formula & symmetry & method & result \\
\hline
Ti$_{6}$Co$_{5}$Zn & #71 & r2SCAN with spin–orbit coupling & magnetic hardness parameter 0.27; spin magnetisation 0.30 T \\
Mn$_{3}$Rh$_{4}$Ge & #139 & r2SCAN with spin–orbit coupling & magnetic hardness parameter 0.42; bound on the energy product 366 kJ/m³; spin magnetisation 1.41 T \\